[r2SCAN] Y3AuC (space group #62): energy above hull = 21 meV/atom, cohesive energy = 5.30 eV/atom, states at Fermi level = 0.75 per eV per atom, unenhanced Sommerfeld coefficient = 8.90 mJ/(mol K²), density = 6.93 g/cm³, formation energy with spin-orbit coupling = -0.632 eV/atom
[PBEsol+DMFT] NbS (space group P-6m2), -1% biaxial strain in the (10-10) plane: electronic heat capacity coefficient γ = 3.594 mJ/(mol K²)
[r2SCAN] Sc2Mg2Rh3 (space group #166): energy above hull = 115 meV/atom, cohesive energy = 4.67 eV/atom, states at Fermi level = 0.40 per eV per atom, unenhanced Sommerfeld coefficient = 6.58 mJ/(mol K²), density = 5.96 g/cm³
[r2SCAN] Sc3ZnN (space group #74): energy above hull = 0.0 meV/atom, cohesive energy = 4.78 eV/atom, states at Fermi level = 0.11 per eV per atom, unenhanced Sommerfeld coefficient = 1.30 mJ/(mol K²), density = 4.25 g/cm³